First-principles data

Calculations on RuCuGe2 in Pmn2_1 with DFT-r2SCAN yield a cell volume V (Z = 2) of 117.5 Å³. Calculations on ordered Cd0.5Hg0.5Te in Pmn2_1 with DFT-r2SCAN yield a cell volume V (8 atoms) of 298.5 Å³. Calculations on LaSc2Ga2 in Fmmm with DFT-r2SCAN yield a cell volume V of 484.4 Å³, a number of atoms in the cell of 20 and a volume per atom of 24.22 Å³. With r²SCAN+rVV10, we obtain for berlinite-type BPO4 a cell volume V (18 atoms) of 169.7 Å³. Calculations on NaVI3 in P6_3/mmc with DFT-HSE06 (remark: not the ground state) yield a cell volume V (Z = 2) of 379.4 Å³. With r²SCAN+rVV10, we obtain for FeInO in P4/mmm a cell volume V (3 atoms) of 50.01 Å³. Calculations on Ti in P6/mmm with DFT-r2SCAN yield a cell volume V (3 atoms) of 51.02 Å³. With PBE+D3(BJ), we obtain for Ga3InAs3Sb in Cm (remark: doubtful: the cell isn't fully relaxed) a cell volume V (16 atoms) of 414.5 Å³. Calculations on PtGeTe in P2_13 with DFT-HSE06 yield a cell volume V of 245.3 Å³ and a number of atoms in the cell of 12. With DFT-r2SCAN, we obtain for Cu2AgSn in Fm-3m a cell volume V (Z = 4) of 250.1 Å³ and a volume per atom of 15.63 Å³. Calculations on Cs2LiBiCl6 in Fm-3m with DFT (LDA) yield a cell volume V (40 atoms) of 1083 Å³. With SevenNet-0 (machine-learned potential), we obtain for CaPbHf2O6 in Amm2 a cell volume V (20 atoms) of 278.3 Å³ and a volume per atom of 13.92 Å³. With r²SCAN+SOC, we obtain for W2AlGe3 in Amm2 a cell volume V of 180.1 Å³ and a number of formula units Z of 2. Calculations on Li4Ba3As4 in Immm with r²SCAN+rVV10 yield a cell volume V (22 atoms) of 527.6 Å³ and a volume per atom of 23.98 Å³. With DFT-PBEsol, we obtain for Ru4N3 in I4/mmm a cell volume V of 144.6 Å³, a number of atoms in the cell of 14 and a volume per atom of 10.33 Å³. Calculations on In2WN2 in Pmm2 with r²SCAN+rVV10 yield a cell volume V (Z = 6) of 456.0 Å³ and a volume per atom of 15.20 Å³. With DFT-r2SCAN, we obtain for Ti6W3CoNi2 in Cmmm (remark: doubtful: the cells may be in different spin or electronic states, so their differences needn't come from the stated change) a cell volume V of 350.6 Å³ and a number of formula units Z of 2. Calculations on Sn3GeSe4 in Pmn2_1 with r²SCAN+rVV10 yield a cell volume V of 422.1 Å³ and a number of formula units Z of 2. Calculations on InGa2BSb3P in Cm with r²SCAN+D3(BJ)-ATM yield a cell volume V of 400.2 Å³, a number of atoms in the cell of 16 and a volume per atom of 25.01 Å³. Calculations on Pb16Ti15TcO48 in I4mm with DFT-r2SCAN yield a cell volume V (160 atoms) of 2082 Å³ and a volume per atom of 13.01 Å³. Calculations on Cu3Au-type Pt3In with PET-MAD-S 1.6 (machine-learned potential) yield a cell volume V (4 atoms) of 64.75 Å³. Calculations on InGaS2 in P-6m2 with PBE+D3(BJ) yield a cell volume V of 189.2 Å³, a number of formula units Z of 2 and a volume per atom of 23.66 Å³. With DFT-PBE, we obtain for α-Li2O a cell volume V (Z = 4) of 98.89 Å³. Calculations on Al8As3PSb4 in C2 with SevenNet-0 (machine-learned potential) yield a cell volume V of 832.2 Å³ and a number of formula units Z of 2.